First-principles data

When tetragonal TaMoO4 (I41md) is calculated with r2SCAN+U and HSE06, the elastic constant C11 is 589 GPa, the elastic constant C12 is 43.6 GPa, the elastic constant C13 is 186 GPa, the elastic constant C33 is 265 GPa, the elastic constant C44 is 92.0 GPa and the elastic constant C66 is 39.9 GPa. We ran r2SCAN on tetragonal MgNiSn4 (I4/mcm) and found that its density of states at the Fermi level with spin-orbit coupling is 0.36 per eV per atom. When trigonal Sr6PdPt2 (P-31m) is calculated with r2SCAN, the Pd 4d orbital occupancy per atom is 9.8, the occupied Pd 4d band center relative to the Fermi level is -2.65 eV, the Pt 5d orbital occupancy per atom is 9.6 and the occupied Pt 5d band center relative to the Fermi level is -2.86 eV. When tetragonal Zr2Ru5B2Sb (P4/mbm) is calculated with r2SCAN, the abs(CQ) for B is 0.136 MHz, the highest-frequency B NQR line is 0.072 MHz, the Vzz at the Sb nucleus is 15.4 ×10²¹ V/m², the EFG asymmetry parameter η at the Sb site is 0.00, the abs(CQ) for Sb is 203 MHz and the highest-frequency Sb NQR line is 60.8 MHz. We ran HSE06+D3(BJ) on a sheet of ZrS2Br2 (P-1) (4 layers) and found that its surface electron affinity is 4.36 eV. When SrCaAuP (F-43m) is calculated with r2SCAN, the E above hull is 124 meV atom⁻¹, the atomisation energy per atom is 3.69 eV per atom, the mass per unit volume is 6.00 g/cc and the formation energy with SOC is -1.000 eV per atom. When tetragonal Na2Au (I4/mcm) is calculated with r2SCAN+rVV10, the E_f is -0.23 eV per atom. When orthorhombic Li2MgGeS4 (Pmn21) is calculated with r2SCAN, the abs(CQ) for Mg is 1.95 MHz, the highest-frequency Mg NQR line is 0.586 MHz, the Vzz at the Ge nucleus is 0.44 ×10²¹ V/m², the EFG asymmetry parameter η at the Ge site is 0.59, the abs(CQ) for Ge is 2.08 MHz and the highest-frequency Ge NQR line is 0.338 MHz. When cubic Sr4CaNb3O12 (Im-3m) is calculated with r2SCAN, the EFG asymmetry parameter η at the Nb site is 0.00, the abs(CQ) for Nb is 160 MHz and the highest-frequency Nb NQR line is 26.6 MHz. We ran r2SCAN on monoclinic Ti2VZn2 (C2/m) and found that its average QTAIM charge of Ti is 0.77 e, its average QTAIM charge of V is -0.12 e and its average QTAIM charge of Zn is -0.72 e. When triclinic BiV5O10 (P1) is calculated with r2SCAN+U, the effective density of states in the valence band at 300 K is 6.2e+19 cm⁻³, the E(VB) − E(VB−1) in the spin channel of the valence-band maximum is 0.06 eV and the absolute VBM↑–VBM↓ separation is 0.27 eV. When a (10-10)-oriented surface of trigonal MgZnSnF6 (P312) (terminated by half a layer of SnF2 over Mg, from the bulk band edges) is calculated with HSE06, the surface electron affinity is 1.87 eV. We ran r2SCAN+rVV10 on monoclinic Rb5GaI6 (C2/m) and found that its centroid of the occupied I 5p PDOS (E_VBM = 0) is -1.12 eV. When trigonal AgPd2O3 (P-3m1) is calculated with r2SCAN, the E_f is -0.43 eV per atom. We ran r2SCAN on MgPdPtAg (Pmmm) and found that its density of states at the Fermi level with spin-orbit coupling is 0.39 per eV per atom. We ran HSE06 + SOC on In0.0625Al0.375Ga0.5625Sb/AlSb on InAs(001) and found that its conduction band offset (AlSb relative to In0.0625Al0.375Ga0.5625Sb) is 0.074 eV, its valence band offset (In0.0625Al0.375Ga0.5625Sb relative to AlSb) is 0.308 eV, its calculated energy gap of In0.0625Al0.375Ga0.5625Sb is 1.037 eV and its calculated energy gap of AlSb is 1.419 eV. When tetragonal SrPdAuGa2 (P4/nmm) is calculated with r2SCAN, the interband imaginary permittivity ε″ at 0.5 eV is 82, the interband imaginary permittivity ε″ at 0.75 eV is 54, the interband imaginary permittivity ε″ at 1 eV is 37, the interband imaginary permittivity ε″ at 1.25 eV is 30, the interband imaginary permittivity ε″ at 1.5 eV is 21 and the interband imaginary permittivity ε″ at 2 eV is 14. We ran HSE06 on monoclinic RbNaLa2Br8 (P2/m) and found that its calculated minimum direct band gap is 4.76 eV, its calculated band gap including spin-orbit coupling is 4.64 eV and its calculated lowest direct bandgap including spin-orbit interaction is 4.64 eV. We ran r2SCAN on monoclinic ScHf2NbC4 (P2/m) and found that its D(EF) is 0.13 per eV per atom. When the (201) surface of Pr2Ni2Cd (P4/mbm) (ending in Ni over Pr) is calculated with r2SCAN, the work function Φ is 3.06 eV. When Va_Sr in cubic strontium yttrate (Fd-3m) is calculated with r2SCAN with HSE06 band edges, the N_unpaired (q = -2) is 0.00. We ran r2SCAN with HSE06 band edges on Pm_Cd in orthorhombic CdZnS2 (Pna21) (in the growth that favours it most) and found that its ΔHf (EF = E_VBM + Eg/2) is 0.61 eV. When holes in the valence band of monoclinic BiN2F3 (P21/m) is calculated with r2SCAN + SOC, the thermopower at 900 K for a doping level of 1e+18 cm⁻³ is 802 μV/K, the thermopower at 900 K for a doping level of 1e+19 cm⁻³ is 604 μV/K, the thermopower at 900 K for a doping level of 1e+20 cm⁻³ is 406 μV/K and the thermopower at 900 K for a doping level of 1e+21 cm⁻³ is 207 μV/K. We ran DSH on trigonal InAl3N4 (P3m1) (on the lattice of GaAl3N4) and found that its calculated energy band gap is 3.44 eV.